## monoclinic BaPd6O12 (space group #12)
HSE06 hybrid DFT results
theoretical band gap: 0.00 eV

## monoclinic KGaPu2Cl8 (space group #10)
r2SCAN+U results
formation enthalpy: -2.09 eV/atom

## CoPdAs6 (space group C2/m), (100) surface, 8.4 Å film
DFT (PBEsol) results
average nearest-neighbor distance ⟨d_NN⟩: 2.353 Å
film thickness t from the outermost nuclear positions: 7.176 Å
minimum atomic pair distance r_min: 2.295 Å

## cubic Nb6PtSn (space group #200)
r2SCAN meta-GGA results
5p orbital population per Sn atom (occupied states): 2.8
DOS-weighted average of E − E_F over occupied Sn 5p states: -3.63 eV

## RbHgGaF6 (space group P312), neutral F vacancy, 27-atom cell
DFT (PBEsol) results
total spin magnetic moment of the cell: 1 Bohr magnetons
largest atomic spin magnetic moment: 0.279 Bohr magnetons

## MoO2Cl2·H2O (space group Pmn21)
r2SCAN and r2SCAN+rVV10 results
ω_LO,max: 3734 cm^-1

## tetragonal SrSc4Zn5 (space group #123)
r2SCAN meta-GGA results
ε_2^inter(3 eV): 11
ε_2^inter(5 eV): 6.0

## monoclinic AgIn2Ga5 (space group #11)
r2SCAN meta-GGA results
ρλ product along the least favorable axis: 17.8 ×10⁻¹⁶ Ω m²